When TiNbVBi (space group I4/mmm, No. 139) (+1% biaxial strain in the (100) plane, other dimensions held) is calculated with r²SCAN, the lowest zone-center optical phonon frequency (negative if imaginary) is 70.68 cm^-1. We ran r2SCAN+rVV10 on BaCaCuAl (space group R3m, No. 160) and found that its layer strain upon isolation from the bulk is 2.2 %, its center-to-center distance between adjacent layers in the bulk is 7.99 Å and its closest atomic contact between neighboring layers is 4.50 Å.